DFT results

Compound & Space group & Case & Theory & Workfunction [eV] \\
\hline
Ca$_3$Ir$_2$B (calcium iridium boride) & #15 & (1 1 0) slab, 12.2 Å film & MVS & 2.89 \\